Simulation summary

compound & space group & method & maximum first-shell Ni–neighbour separation r$_{max}$ [Å] \\
\hline
FeNi4 & Immm & r2SCAN meta-GGA & 2.518 \\